Calculated properties

At the r2SCAN level, GaPd6Y [No. 123] shows a volume of the unit cell of 127.6 Å³ and a number of formula units Z of 1.
At the r2SCAN level, Ir3O8Sr2 [No. 166] shows a volume of the unit cell (hexagonal axes, 39 atoms) of 549.5 Å³ and a volume per atom of 14.09 Å³.
According to PBEsol, IrZn6 [Fm-3m] has a volume of the unit cell (Z = 4) of 413.2 Å³ and a volume per atom of 14.76 Å³.
At the SevenNet-l3i5+D3(BJ) (machine-learned potential) level, Al4S2SeTe [No. 156] shows a volume of the unit cell of 198.6 Å³ and a number of formula units Z of 1.
According to PBEsol, IrLa2Rh3Si4 [No. 72] has a volume of the unit cell (40 atoms) of 686.4 Å³.
At the PBEsol level, La2Co2NiPtAs4 [C222] shows a volume of the unit cell of 349.4 Å³ and a number of atoms in the cell of 20.
At the r²SCAN+rVV10 level, Bi2F11NO [No. 1] shows a volume of the unit cell (Z = 1) of 206.2 Å³ and a volume per atom of 13.75 Å³.
At the WC level, Cs2I6Nb [No. 225] shows a volume of the unit cell (Z = 4) of 1478 Å³.
At the MACE-MPA-0 (machine-learned potential) level, FeN2Pb2 [No. 139] shows a volume of the unit cell of 174.2 Å³ and a number of formula units Z of 2.
At the HSE06 level, Ge2LuMnNi [No. 119] (remark: doubtful) shows a volume of the unit cell of 168.1 Å³ and a number of atoms in the cell of 10.
According to PBEsol, CsRbPb2Cl6 [P4/mmm] has a volume of the unit cell of 352.4 Å³ and a number of atoms in the cell of 10.
According to r²SCAN+rVV10, TlNdTe2 [R-3m] has a volume of the unit cell (hexagonal axes) of 430.3 Å³, a number of formula units Z of 3 and a volume per atom of 35.86 Å³.